Simulation summary

When hexagonal W3Ti3Ge2Si (P-62m) is calculated with GGA-PBEsol, the unit cell volume (9 atoms) is 136.3 Å³.
We ran r²SCAN on tetragonal AlFe2Nb (P4/mmm) and found that its unit cell volume is 51.36 Å³ and its number of formula units Z is 1.
We ran r2SCAN+rVV10 on Mg6SbAsN2 (Pmma) and found that its unit cell volume (Z = 2) is 310.6 Å³.
We ran GGA-PBEsol on hexagonal Cu2SrMg (P63/mmc) and found that its unit cell volume is 178.2 Å³ and its number of atoms in the cell is 8.
When triclinic Sn7Ge3 (P-1) is calculated with r²SCAN, the unit cell volume (20 atoms) is 626.6 Å³ and the volume per atom is 31.33 Å³.
We ran r²SCAN on tetragonal TcReBa2O6 (P4/mmm) and found that its unit cell volume (Z = 1) is 131.5 Å³.
When A-type Y2O3 (P-3m1) is calculated with DFT-LDA, the unit cell volume is 64.71 Å³ and the number of atoms in the cell is 5.
When rhombohedral CoKSe2 (R3m) is calculated with ωB97X, the unit cell volume (hexagonal axes, Z = 3) is 255.4 Å³.
We ran optB86b-vdW on rhombohedral Nb3TaC3 (R3m) and found that its unit cell volume (hexagonal axes) is 259.8 Å³, its number of formula units Z is 3 and its volume per atom is 12.37 Å³.
When NiAs-type MgS (P63/mmc) is calculated with PET-OMAD-S (machine-learned potential), the unit cell volume is 70.00 Å³ and the number of formula units Z is 2.
When HfTiNb2Ge2 (I4mm) is calculated with HSE, the unit cell volume (12 atoms) is 210.7 Å³.
When monoclinic Ga5AlIn2P6Sb2 (Pm) is calculated with GGA-PBEsol, the unit cell volume (16 atoms) is 376.3 Å³.
When orthorhombic CsFr3Br4I4 (Amm2) is calculated with PET-MAD-S 1.6 (machine-learned potential), the unit cell volume is 1179 Å³ and the number of formula units Z is 2.
When 2H-AuAlO2 (P63/mmc) is calculated with GGA-PBE, the unit cell volume is 91.98 Å³, the number of formula units Z is 2 and the volume per atom is 11.50 Å³.
We ran r²SCAN on Ag2CdI4 (P-42m) and found that its unit cell volume (7 atoms) is 269.1 Å³.
When tetragonal BiGdTe (P4/nmm) is calculated with r²SCAN, the unit cell volume (Z = 2) is 182.4 Å³.